Simulation summary

| Crystal | Space group | System | Theory | Result |
|---|---|---|---|---|
| Li23Sr6 | Fm-3m | - | r2SCAN | states at the Fermi level per eV per atom of its element (Sr 4d) 1.15 |
| Hf5SSe8Te | Cm | atomically thin sheet, 1-layer-thick film | HSE06+D3 | cleavage energy 0.2 J/m2 |